## triiron aluminide (Fm3̄m, No. 225), (110) surface
BEEF-vdW, on RPBE's structures results
E_ads(O) from BEEF-vdW: -1.05 eV
E_ads(N) from BEEF-vdW: -0.93 eV
ΔE_N* − ΔE_O* from BEEF-vdW: 0.12 eV